compound  space group  functional  valence-band N_v*K* at the HSE06 level  HSE06 hole effective mass along the lightest direction [m0]  m_h* in the heaviest direction (HSE06) [m0]  smallest HSE06 direct gap between the top two valence bands near the band edge [eV]  assured valence-band Fermi surface complexity factor N_v*K* from HSE06  assured HSE06 hole DOS effective mass [m0]
AgZn3InS5  P1  HSE06 hybrid DFT  1.3  0.62  2.59  0.01  1.3  1.36